Simulation summary

r2SCAN run on tetragonal Ca-Cu-Zn compound CaCu₄Zn₈ [I4/mmm] finished: ω_p = 5.47 eV, rms electron group velocity at E_F = 7.12 ×10⁵ m/s, ρλ = 13.0 ×10⁻¹⁶ Ω m², minimum plasma frequency = 5.46 eV, maximum plasma frequency = 5.48 eV, ρ_0λ along the best axis = 12.3 ×10⁻¹⁶ Ω m²
r2SCAN run on tetragonal Mg-Mn-Rh compound MgMn₄Rh₅ [P4/mmm] finished: ω_p = 4.18 eV, rms electron group velocity at E_F = 3.73 ×10⁵ m/s, ρλ = 12.6 ×10⁻¹⁶ Ω m², minimum plasma frequency = 1.70 eV, maximum plasma frequency = 4.97 eV, ρ_0λ along the best axis = 8.91 ×10⁻¹⁶ Ω m²
r2SCAN run on orthorhombic yttrium silicide (YSi₃) [Cmcm] finished: ω_p = 5.06 eV, rms electron group velocity at E_F = 7.78 ×10⁵ m/s, ρλ = 15.9 ×10⁻¹⁶ Ω m², minimum plasma frequency = 2.72 eV, maximum plasma frequency = 6.06 eV, ρ_0λ along the best axis = 11.8 ×10⁻¹⁶ Ω m²
r2SCAN run on trigonal barium strontium bismuth oxide (Ba₂SrBiO₆) [P-31c] finished: ω_p = 0.72 eV, rms electron group velocity at E_F = 0.79 ×10⁵ m/s, ρλ = 85.6 ×10⁻¹⁶ Ω m², minimum plasma frequency = 0.58 eV, maximum plasma frequency = 0.94 eV, ρ_0λ along the best axis = 53.7 ×10⁻¹⁶ Ω m²
r2SCAN run on orthorhombic Sr-Ca-Mg compound SrCa₁₀Mg₂ [Fmmm] finished: ω_p = 3.11 eV, rms electron group velocity at E_F = 3.68 ×10⁵ m/s, ρλ = 20.6 ×10⁻¹⁶ Ω m², minimum plasma frequency = 2.79 eV, maximum plasma frequency = 3.54 eV, ρ_0λ along the best axis = 17.0 ×10⁻¹⁶ Ω m²
r2SCAN run on W3Co20B6 [Fm-3m] finished: ω_p = 1.74 eV, rms electron group velocity at E_F = 1.19 ×10⁵ m/s, ρλ = 23.1 ×10⁻¹⁶ Ω m², charge-current spin polarization P_j = 30 %
r2SCAN run on tetragonal yttrium niobium nitride (Y₄NbN₅) [I4] finished: ω_p = 4.24 eV, rms electron group velocity at E_F = 5.90 ×10⁵ m/s, ρλ = 16.5 ×10⁻¹⁶ Ω m², minimum plasma frequency = 3.95 eV, maximum plasma frequency = 4.76 eV, ρ_0λ along the best axis = 13.7 ×10⁻¹⁶ Ω m²
r2SCAN run on hexagonal zirconium zinc silicide (ZrZnSi) [P-6m2] finished: ω_p = 2.37 eV, rms electron group velocity at E_F = 5.28 ×10⁵ m/s, ρλ = 47.9 ×10⁻¹⁶ Ω m², minimum plasma frequency = 2.24 eV, maximum plasma frequency = 2.60 eV, ρ_0λ along the best axis = 41.1 ×10⁻¹⁶ Ω m²
r2SCAN run on tetragonal zirconium rhodium tin antimonide (Zr₁₀RhSnSb₄) [I422] finished: ω_p = 2.18 eV, rms electron group velocity at E_F = 2.36 ×10⁵ m/s, ρλ = 26.8 ×10⁻¹⁶ Ω m², minimum plasma frequency = 1.58 eV, maximum plasma frequency = 3.05 eV, ρ_0λ along the best axis = 15.0 ×10⁻¹⁶ Ω m²
r2SCAN run on tetragonal tantalum ruthenium aluminum boride (Ta₂Ru₅AlB₂) [P4/mbm] finished: ω_p = 3.35 eV, rms electron group velocity at E_F = 3.79 ×10⁵ m/s, ρλ = 18.3 ×10⁻¹⁶ Ω m², minimum plasma frequency = 1.91 eV, maximum plasma frequency = 5.14 eV, ρ_0λ along the best axis = 8.35 ×10⁻¹⁶ Ω m²
r2SCAN run on tetragonal ordered Sr₀.₅Ca₀.₅Pd [P4/mmm] finished: ω_p = 3.58 eV, rms electron group velocity at E_F = 5.57 ×10⁵ m/s, ρλ = 24.8 ×10⁻¹⁶ Ω m², minimum plasma frequency = 3.39 eV, maximum plasma frequency = 3.92 eV, ρ_0λ along the best axis = 22.2 ×10⁻¹⁶ Ω m²
r2SCAN+U+rVV10 run on VO2Te [C2/m] finished: ω_p = 7.17 eV, rms electron group velocity at E_F = 10.4 ×10⁵ m/s, ρλ = 12.8 ×10⁻¹⁶ Ω m², minimum plasma frequency = 0.28 eV, maximum plasma frequency = 9.37 eV, ρ_0λ along the best axis = 7.41 ×10⁻¹⁶ Ω m²
r2SCAN run on Y2NiSn3 [Cm] finished: ω_p = 2.76 eV, rms electron group velocity at E_F = 3.20 ×10⁵ m/s, ρλ = 22.0 ×10⁻¹⁶ Ω m², minimum plasma frequency = 2.52 eV, maximum plasma frequency = 3.00 eV, ρ_0λ along the best axis = 17.2 ×10⁻¹⁶ Ω m²
r2SCAN+rVV10 run on monoclinic barium zinc tin arsenide (Ba₂Zn₂SnAs₄) [C2/m] finished: ω_p = 1.05 eV, rms electron group velocity at E_F = 4.36 ×10⁵ m/s, ρλ = 264 ×10⁻¹⁶ Ω m², minimum plasma frequency = 0.41 eV, maximum plasma frequency = 1.64 eV, ρ_0λ along the best axis = 135 ×10⁻¹⁶ Ω m²
r2SCAN run on orthorhombic strontium gold antimonide (Sr₆Au₅Sb) [Immm] finished: ω_p = 3.23 eV, rms electron group velocity at E_F = 4.88 ×10⁵ m/s, ρλ = 25.0 ×10⁻¹⁶ Ω m², minimum plasma frequency = 2.64 eV, maximum plasma frequency = 3.68 eV, ρ_0λ along the best axis = 20.2 ×10⁻¹⁶ Ω m²
r2SCAN run on monoclinic La-Ga-Sn compound La₈GaSn₂ [C2/m] finished: ω_p = 2.00 eV, rms electron group velocity at E_F = 2.19 ×10⁵ m/s, ρλ = 29.3 ×10⁻¹⁶ Ω m², minimum plasma frequency = 1.79 eV, maximum plasma frequency = 2.29 eV, ρ_0λ along the best axis = 22.5 ×10⁻¹⁶ Ω m²